First-principles data

Mg₁₁InSe₄S₈ (No. 1)
functional: r2SCANh
cell volume: 1159 Å³
number of atoms in the cell: 48

tetragonal LaVO₄
functional: DFT (LDA)
cell volume (Z = 4): 351.6 Å³

Mg2CrO4 (Fd-3m)
functional: r2SCAN+U
cell volume (Z = 8): 569.5 Å³

L12 CrPt3 (Pm-3m)
functional: hybrid DFT (HSE06)
cell volume: 59.17 Å³
number of atoms in the cell: 4
volume per atom: 14.79 Å³